RuNiAl2 (space group P4mm)
functional: TPSS
unit cell volume: 152.1 Å³
number of formula units Z: 3

Sc2In2GaN5 (space group C2/m)
functional: r2SCAN+SOC
unit cell volume: 230.4 Å³
number of atoms in the cell: 20

Ta2CuPdAl2 (space group C2/m)
functional: mBEEF
unit cell volume (12 atoms): 175.1 Å³

HfTiBiAs (space group P-6m2)
functional: DFT-r2SCAN
unit cell volume (Z = 2): 169.4 Å³

SrPuGe (space group P4/nmm)
functional: DFT-r2SCAN
unit cell volume: 176.3 Å³
number of formula units Z: 2

Sr2InSbO6 (space group C2/m)
functional: DFT-r2SCAN
unit cell volume: 267.8 Å³
number of atoms in the cell: 20

ordered GeTe0.8S0.2 (space group Imm2)
functional: r2SCAN+rVV10
unit cell volume: 516.8 Å³
number of atoms in the cell: 20

Ti2RuO6 (space group Pmn21)
functional: DFT-r2SCAN
unit cell volume: 752.4 Å³
number of formula units Z: 8

ε-Ti2N
functional: vdW-DF-cx
unit cell volume: 73.18 Å³
number of atoms in the cell: 6

Zn4MoO5 (space group P42/mmc)
functional: r2SCAN+U
unit cell volume: 246.6 Å³
number of formula units Z: 2
volume per atom: 12.33 Å³

Ra4Hf3S10 (space group I4/mmm)
functional: r2SCAN+rVV10
unit cell volume (Z = 2): 897.9 Å³

Mg2Hg3Zn3Te8 (space group P3m1)
functional: PET-OMAD-S+D3(BJ) (machine-learned potential)
unit cell volume (16 atoms): 489.2 Å³

KZnCO3F (space group P-6m2)
functional: PET-OMat-S (machine-learned potential)
unit cell volume (Z = 1): 91.71 Å³
volume per atom: 13.10 Å³

LiZr4Zn7 (space group P2/m)
functional: DFT-r2SCAN
unit cell volume: 199.6 Å³
number of formula units Z: 1

Cd3BeS4 (space group I-42m)
functional: DFT-r2SCAN
unit cell volume: 353.0 Å³
number of formula units Z: 2

RbLiS (space group P4/nmm)
functional: DFT-PBE
unit cell volume (Z = 2): 144.5 Å³